PBEsol gives Mg2GeSiP4 (I-4) a unit cell volume of 341.0 Å³, a number of formula units Z of 2 and a volume per atom of 21.31 Å³.

r2SCAN predicts that WSiAs (No. 129) has a unit-cell volume (6 atoms) of 92.79 Å³.

HSE06 gives Sn₂PbBi₂ (No. 139) a unit cell volume of 313.9 Å³ and a number of atoms in the cell of 10.

PET-OMAD-S (machine-learned potential) gives MgCd₂S₃ (No. 31) a unit cell volume (12 atoms) of 287.7 Å³.

MACE-MPA-0 (machine-learned potential) predicts that TaMoO4 (P21/c) has a unit cell volume (12 atoms) of 136.8 Å³.

PBEsol gives Ag3Rh (Pm-3m) a unit-cell volume (Z = 1) of 63.28 Å³.

LDA gives Al4P3Sb (Pmm2) a volume of the conventional unit cell of 175.1 Å³ and a number of atoms in the cell of 8.

PBEsol predicts that ordered Ga₀.₅Al₁.₅O₃ (No. 8) has a conventional cell volume (20 atoms) of 196.5 Å³ and a volume per atom of 9.825 Å³.

PBE gives AlSb (F-43m) a unit-cell volume of 241.0 Å³ and a number of formula units Z of 4.

r2SCAN gives Cs3AlCl6 (Fm-3m) a conventional cell volume (Z = 4) of 1374 Å³.

MACE-MPA-0 (machine-learned potential) predicts that CaAg₂Sn₂ (No. 69) has a conventional cell volume of 501.3 Å³ and a number of atoms in the cell of 20.

r2SCAN gives Fe6AlGe (R-3m) a volume of the unit cell (hexagonal axes) of 288.0 Å³ and a number of formula units Z of 3.

PBE+rVV10L predicts that LaIr3Si2 (P6/mmm) has a cell volume (Z = 1) of 101.6 Å³ and a volume per atom of 16.94 Å³.

PET-OMat-S (machine-learned potential) predicts that Ti₅Pd (No. 123) has a unit cell volume (Z = 1) of 100.5 Å³ and a volume per atom of 16.75 Å³.

PET-MAD-S 1.6+D3(BJ) (machine-learned potential) predicts that Sb₂Se₃ (No. 164) has a unit cell volume (Z = 1) of 137.2 Å³.

r2SCAN+rVV10 gives FeGeO₂ (No. 8) a unit cell volume of 192.6 Å³, a number of formula units Z of 4 and a volume per atom of 12.04 Å³.

r2SCAN+rVV10 predicts that Ti₄CO₂ (No. 65) has a volume of the unit cell of 151.6 Å³ and a number of atoms in the cell of 14.

PET-OMat-S (machine-learned potential) predicts that Fe₂CoMn (No. 123) has a unit cell volume (Z = 1) of 44.27 Å³.

r2SCAN+rVV10 predicts that Y₂ZnNiSe₅ (No. 6) has a unit cell volume of 866.5 Å³, a number of formula units Z of 4 and a volume per atom of 24.07 Å³.

Stillinger-Weber (force field) predicts that HgTe (No. 216) has a volume of the unit cell (Z = 4) of 269.6 Å³.

PBEsol gives InSb a conventional cell volume of 274.1 Å³, a number of formula units Z of 4 and a volume per atom of 34.26 Å³.

r2SCAN+D3(BJ) predicts that LiMg₂Hg (No. 225) has a unit-cell volume of 298.6 Å³ and a number of formula units Z of 4.

PBEsol gives AcSeBr (P4/nmm) a volume of the unit cell (6 atoms) of 197.7 Å³ and a volume per atom of 32.94 Å³.

PBE+D3(BJ) gives HfSnSe₃Te (No. 156) a unit cell volume of 156.7 Å³, a number of formula units Z of 1 and a volume per atom of 26.11 Å³.